Within r2SCAN, Zr3MoN6 [Ibca] is found to have a cell volume V of 999.2 Å³ and a number of atoms in the cell of 80.
Sc5Si2Sb2 [Cmce] was studied in r²SCAN+rVV10, where its cell volume V equals 766.8 Å³ and its number of atoms in the cell equals 36.
Within PBEsol, MnCoPt6Ni [Fmm2] is found to have a cell volume V of 496.4 Å³, a number of formula units Z of 4 and a volume per atom of 13.79 Å³.
Nb2MoRu [P4/mmm] was studied in OFR2, where its cell volume V equals 64.00 Å³, its number of formula units Z equals 1 and its volume per atom equals 16.00 Å³.